Computed values

Within r2SCAN+rVV10, Na₃PoF (Pm-3m, no. 221) is found to have a magnetic moment of 0.00 μB per atom.

K₂BaIrO₅ (Immm, no. 71) was studied in r²SCAN, where its E_hull equals 0.0 meV atom⁻¹, its cohesive energy equals 4.48 eV/atom, its density equals 5.64 g/cc and its energy of formation including the spin-orbit interaction equals -1.708 eV/atom.

Within r2SCAN+DMFT at 600 K, HfVO₃ (R3c, no. 161) (double counting: following, bands: r2scan, kelvin: 600) is found to have a relative DMFT spectral weight of the magnetic ions at the poorer gap edge (taken as 0 for no gap or a gap set by a wide band) of 38 %.

Within r2SCAN+rVV10, lanthanum tritelluride (Cmcm, no. 63) is found to have a wavelength at the reflectance minimum of 450 nm and a dip reflectance of 27 %.

Within r²SCAN, BaSn₃Ge (Cm, no. 8) is found to have an ε_2 at 3 eV excluding the intraband (Drude) term of 16 and an ε_2 at 5 eV excluding the intraband (Drude) term of 5.0.

Rb₃Bi₂SbTe₆ (C2/m, no. 12) was studied in r2SCAN+rVV10 shifted to the HSE06 gap, where its long-wavelength refractive index equals 3.36, its optical dielectric constant equals 11.3, its optical constant n at 589 nm equals 4.75, its birefringence Δn at long wavelengths equals 0.456, its optical anisotropy Δn (589 nm) equals 1.529 and its photon energy at which the direct absorption coefficient reaches 1 μm⁻¹ equals 1.82 eV.

Y2Rh3IrGa4 (P-4m2) was studied in r²SCAN, where its density of states at the Fermi level with spin-orbit coupling equals 0.44 per eV per atom.

Within r2SCAN+rVV10, SmDyNBrCl₂ (C2/m, no. 12) is found to have a b-axis hole mass m_h,b of 0.74 m₀.

Mg2La8In (C2/m) was studied in GGA-PBEsol, where its bulk elastic modulus equals 34 GPa.

Within r2SCAN+rVV10, FrCmPo2 (R-3m) is found to have a conduction-band density-of-states effective mass of 0.95 m₀, a N_C (300 K) of 2.3e+19 cm⁻³, a separation between the lowest conduction band and the next one of the same spin of 0.21 eV, a hole eff. mass of 0.59 m₀, a m_h* (DOS) of 0.96 m₀ and an effective density of states for holes at T = 300 K of 2.4e+19 cm⁻³.

Within r²SCAN, HfVPd₆ (P6₃/mmc, no. 194) is found to have a cell volume per atom of 15.2 Å^3/atom.

Interstitial Li in Li4WO5 (P-1) was studied in r2SCAN with HSE06 band edges (remark: further charges may be stable), where its emission FWHM at 300 K for hole capture in charge state 0 equals 0.75 eV.